DFT results

At the r2SCAN+rVV10 level, CdBr₂(0001) (P6₃mc) [4H polytype] grown on K₂PtCl₄(100) (P4/mmm) shows a work of separation W_sep of 0.157 J m⁻², a minimum interfacial distance of 3.40 Å and a potential step due to the interface dipole of 0.362 eV.
According to DD-r2SCANH with spin-orbit coupling, Rb2TaNbO6 (I4mm) has a calculated bandgap energy of 3.9 eV.
According to DFT-r2SCAN, Cu₃MnCr₈Se₁₆ (R3m, No. 160) has an elastic constant C11 of 116 GPa, an elastic constant C12 of 60.0 GPa, an elastic constant C13 of 57.9 GPa, an elastic constant C33 of 119 GPa, an elastic constant C44 of 27.8 GPa and an elastic constant C14 of -1.6 GPa.
According to DFT-r2SCAN, Sr₂MgAu₄Sn₃ (P4̄m2, No. 115) has an abs(C_Q) for Mg of 2.51 MHz and a highest ν_NQR(Mg) of 0.753 MHz.